Computed values

Compound; Symmetry; Functional; Mean first-shell distance ⟨R⟩ for the N site [Å]
NS3F; Pc; HSE06+D3; 1.505